crystal & space group & theory & result \\
\hline
Ba2LuRuO6 & Fm-3m & r²SCAN & volume of the unit cell 570.5 Å³; number of formula units Z 4 \\
BiCdSe$_2$Br & C2/m, #12 & r2SCAN+rVV10 & unit cell volume 544.8 Å³; number of formula units Z 4; volume per atom 27.24 Å³ \\
gallium(III) nitride & P4/nmm, #129 & r2SCAN+rVV10 & cell volume V (4 atoms) 48.16 Å³ \\
Be2SbN3 & Cmc21 & r²SCAN & unit cell volume (24 atoms) 233.0 Å³ \\
Zr$_4$Ag$_4$Al$_3$Ga & Imm2, #44 & r²SCAN & volume of the conventional unit cell (24 atoms) 444.7 Å³ \\
orthopyroxene manganese metagermanate & - & optB86b-vdW & conventional cell volume (80 atoms) 980.0 Å³; volume per atom 12.25 Å³ \\
Eu2FeN2H2 & I4/mmm & r²SCAN & cell volume 163.8 Å³; number of formula units Z 2; volume per atom 11.70 Å³ \\
dicobalt nitride & P4$_2$/mnm, #136 & BLYP & unit cell volume 58.60 Å³; number of atoms in the cell 6 \\
K2Au2Se3S & Amm2 & PET-OMat-S (machine-learned potential) & unit cell volume (16 atoms) 454.1 Å³; volume per atom 28.38 Å³ \\
CrGePO & P4/nmm, #129 & r²SCAN & cell volume 138.2 Å³; number of formula units Z 2 \\
Ba$_2$SrSi$_3$O$_9$ & R-3m, #166 & rigid-ion Morse (force field) & volume of the unit cell (hexagonal axes, 45 atoms) 540.4 Å³ \\
Ag$_2$Hg$_2$SiS$_5$ & C2, #5 & r²SCAN & unit cell volume (Z = 2) 464.0 Å³ \\